HSE06+D3 predicts that tetragonal uranium tetraboride (space group #127) has a unit cell volume (Z = 4) of 193.0 Å³ and a volume per atom of 9.650 Å³.
PBEsol predicts that orthorhombic WIn2PO8 (space group #65) has a cell volume (24 atoms) of 263.7 Å³.
PBE gives orthorhombic SrBiO2Br (space group #63) a unit cell volume (20 atoms) of 441.4 Å³.
PBE predicts that monoclinic HgZnGaAs2 (space group #10) has a volume of the unit cell of 111.0 Å³, a number of formula units Z of 1 and a volume per atom of 22.21 Å³.
PBEsol predicts that Ti2FePd9 (space group P4/mmm) has a volume of the conventional unit cell (12 atoms) of 172.0 Å³ and a volume per atom of 14.33 Å³.
r2SCAN predicts that monoclinic Sr2MgTeO6 (space group #12) has a volume of the unit cell of 248.4 Å³, a number of atoms in the cell of 20 and a volume per atom of 12.42 Å³.
BEEF-vdW gives tetragonal Sr2Mg5Si3 (space group #99) a unit cell volume of 241.1 Å³ and a number of formula units Z of 1.
HSE06 gives monoclinic In2Cr3O8 (space group #5) a unit cell volume (26 atoms) of 288.1 Å³.